Calculated properties

r2SCAN+rVV10 with HSE06 band edges predicts that a native Be interstitial (Be_i) in orthorhombic BeTe2Zn (space group Pmn21) has a transition level above valence band (+2/+1) of 1.30 eV, a transition level below conduction band (+2/+1) of 1.33 eV, a transition level above valence band (+1/0) of 1.41 eV, a transition level below conduction band (+1/0) of 1.21 eV, a transition level above valence band (0/-1) of 2.08 eV and a transition level below conduction band (0/-1) of 0.55 eV.
r2SCAN+U+rVV10 gives triclinic AuBr6CuK (space group P1) a sizes of spin moments (with spin-orbit coupling, Cu) of 0.46 μB.
r2SCAN gives orthorhombic CNZr4 (space group Imma) a resistivity times mean free path along worst axis of 21.1 ×10⁻¹⁶ Ω m² and a spin polarisation of current of 19 %.
PBEsol predicts that orthorhombic ordered BaSe0.25Te0.75 (space group Pmmm) (at 4.5 GPa) (remark: doubtful) has a mean electronic relative permittivity of 6.716 and a long-wavelength refractive index (mean over directions) of 2.591.
HSE06 predicts that monoclinic Cs3O6Rb2U (space group C2/m) has a theoretical least direct gap of 0.88 eV.
r2SCAN gives inverse spinel O4SnZn2 (space group Imma) (at 300 K) a lattice thermal conductivity (a) of 12 W/(m K), a lattice thermal conductivity (b) of 15 W/(m K) and a lattice thermal conductivity (c) of 11 W/(m K).
PBEsol gives monoclinic As4Mg2PbSn3 (space group Pm) a density of 6.263 g/cm³, a mean distance to the nearest neighbour of 2.766 Å, a lattice constant a of 7.021 Å, a lattice constant b of 4.069 Å, a lattice constant c of 8.787 Å and a β of the conventional cell of 105.7 °.
r2SCAN gives BaTi2O5 (space group Pnma) (at 600 K) a frequency below which heat is carried (50%) of 61 cm-1 and a frequency below which heat is carried (90%) of 438 cm-1.
r2SCAN+rVV10 predicts that TaTe3 (space group P21/m) has an elastic constant (C11) of 43.5 GPa, an elastic constant (C12) of 19.0 GPa, an elastic constant (C13) of 10.1 GPa, an elastic constant (C22) of 108 GPa, an elastic constant (C23) of 20.4 GPa and an elastic constant (C33) of 51.2 GPa.
r2SCAN predicts that trigonal CInNbTa (space group P-3m1) has an energy of formation of -0.5 eV per atom.
r2SCAN predicts that MgCd3SeTe3 (space group R3m) (+1.2% shear strain between [11-20] and [0001]) has an energy relative to the unstrained cell of 0.186 meV/atom and a shear stress of 0.150 GPa.
PBEsol predicts that tetragonal Co3MoSi2 (space group P4/mmm) has a volume of 11 Å³ per atom.